Computed values

crystal; space group; case; theory; remark; result; experiment
NaCuTiTeSe2; P21/m, monoclinic; -; r²SCAN; -; "principal component of the electric field gradient at the tellurium site -16.3 ×10²¹ V/m²; tellurium electric field gradient (EFG) asymmetry parameter 0.01"; -
Sc3Al2N5; Immm; -; PET-OMAD-S (machine-learned potential); -; "Voigt–Reuss–Hill shear modulus 151.2 GPa; modulus of elasticity (Hill average) 368.4 GPa; νH 0.218; longitudinal sound speed in the polycrystalline material 9.905 km/s; S-wave velocity of the polycrystalline material 5.949 km/s; Debye temperature from elastic constants 907.6 K"; -
BiSb7Te12; C2/m, monoclinic; -; HSE06+D3; -; formation enthalpy -0.14 eV/atom; -
WMoTe4 (tungsten molybdenum telluride); P-6m2, hexagonal; -; HSE06; -; "computed Eg (direct) 1.28 eV; computed Eg^SOC 0.85 eV; computed smallest same-k valence-to-conduction gap with SOC 0.92 eV"; -
GdRuO4; C2/c; -; r²SCAN; -; bulk modulus 164 GPa; -
KRb3Ge2As4; Cm, monoclinic; -; AM05; -; orientationally averaged effective hole mass (harmonic average) 0.978 mₑ; -
Mg2ZrCo; P4mm; -; r²SCAN; -; computed VBM–CBM gap 0.00 eV; -
Ti4ON3; Pm-3m; -; r²SCAN; -; "square root of the per-axis mean-square displacement (MSD) of Ti at 298 K 0.065 Å; square root of the per-axis mean-square displacement (MSD) of O at 298 K 0.067 Å; square root of the per-axis mean-square displacement (MSD) of N at 298 K 0.059 Å"; -
Cs2KTiBr6; Immm; -; HSE06; -; computed VBM–CBM gap 2.52 eV; -
Na4UO5 (sodium uranium oxide); I4/m, tetragonal; temperature: 600 K; r²SCAN; -; "cutoff frequency for 50% of the phonon heat transport in 100 nm grains 72 1/cm; cutoff frequency for 90% of the phonon heat transport in 100 nm grains 494 1/cm"; -
C7H6S5; P-1, triclinic; -; r²SCAN+rVV10; -; "DOS effective mass md* of the conduction band 3.1 mₑ; effective density of states for electrons at room temperature 1.4e+20 cm^-3; energy offset of the second conduction band from the first 0.10 eV; effective mass (holes) 4.3 mₑ; density of states effective mass of holes 5.6 mₑ; 300 K effective density of valence-band states NV 3.4e+20 cm^-3"; -
Ni-Pt compound Ni7Pt5; C222, orthorhombic; -; HSE06; -; computed VBM–CBM gap 0.00 eV; -
La3Pd4Ga7; C2/m; -; r²SCAN; -; ρλ figure of merit along the worst transport axis 38.0 ×10⁻¹⁶ Ω m²; -
ZrCrP (zirconium chromium phosphide); P4/nmm, tetragonal; -; r²SCAN + SOC; -; "magnetocrystalline anisotropy coefficient 0.36 MJ/m³; magnetocrystalline anisotropy (MCA) 0.10 meV per magnetic atom"; -
Ti-Co-Ga-Al compound Ti2Co4GaAl; P4/mmm, tetragonal; -; r²SCAN; metallic, and in good metals electrons carry most of the heat; "Pugh ratio (K/G) 1.49; P-wave velocity VP 6.77 km/s; transverse sound velocity 4.03 km/s; mean sound velocity vm 4.46 km/s; T_Debye 575 K; κ_min 1.5 W/m-K"; -
BaCe2O4; Pnma; -; r²SCAN+U; -; "distance to the convex hull 0.0 meV atom⁻¹; ρ 6.54 g/cm³"; -
Rb6CaI8; R-3; -; r²SCAN+rVV10; -; specific isochoric heat capacity cv at T = 298 K 0.236 J/(g K); -
HfSiO4; I41/amd; -; an optimally tuned hybrid with spin-orbit coupling; -; computed VBM–CBM gap 8.55 eV; HfSiO4 (amorphous): band gap 6.0 eV
Ba3SrZn3H14 (barium strontium zinc hydride); P31m, trigonal; -; PBEsol; -; computed direct band gap 1.651 eV; -
Cu3VTe3S; R3m, rhombohedral; -; r²SCAN; -; "11 component of the elastic stiffness tensor in Voigt notation 75.7 GPa; 12 component of the elastic stiffness tensor in Voigt notation 25.8 GPa; 13 component of the elastic stiffness tensor in Voigt notation 20.5 GPa; 33 component of the elastic stiffness tensor in Voigt notation 59.7 GPa; 44 component of the elastic stiffness tensor in Voigt notation 21.4 GPa; 14 component of the elastic stiffness tensor in Voigt notation 0.7 GPa"; -
PrErH2Cl4; P-6m2; Zr on Er's site; r²SCAN+rVV10 with HSE06 band edges; -; "ZPL energy for hole capture by the 0 charge state 3.50 eV; relaxation energy E_rel (hole capture, initial charge 0) 0.74 eV; average phonon energy for hole capture in charge state 0 82 meV; lower bound to the Huang-Rhys S factor for hole capture at a centre in charge state 0 9.0; classical hole capture barrier (q = 0) 2.59 eV; photoluminescence peak energy for radiative recombination of a valence-band hole with the defect in charge state 0 2.76 eV"; -
Mn3AlC; Pm-3m; (110) surface, ending in 2 Mn over MnAlC; r²SCAN; -; vacuum work function 3.77 eV; -
Zr2VIn; P4/mmm; -; PET-OMat-S (machine-learned potential); -; "Voigt–Reuss–Hill shear modulus 34.46 GPa; modulus of elasticity (Hill average) 91.93 GPa; elastic stiffness c11 120.8 GPa; elastic stiffness c12 86.40 GPa; elastic stiffness c13 76.33 GPa; elastic stiffness c33 113.6 GPa"; -
glassy Zr0.37La0.36Hf0.27O1.82; -; -; r²SCAN+rVV10; "a learned potential made the glass; this method failed its lab check; its conductivities tend to be low"; "Allen-Feldman thermal conductivity at 100 K 0.430 W/m-K; Allen-Feldman thermal conductivity at 150 K 0.586 W/m-K; Allen-Feldman thermal conductivity at 200 K 0.696 W/m-K; Allen-Feldman thermal conductivity at 250 K 0.772 W/m-K; Allen-Feldman thermal conductivity at 400 K 0.887 W/m-K; Allen-Feldman thermal conductivity at 500 K 0.921 W/m-K"; -